Simulation summary

Calculations on LiNa₃Si₂O₆ in P2₁ with r²SCAN+rVV10 yield a unit cell volume of 285.4 Å³ and a number of formula units Z of 2.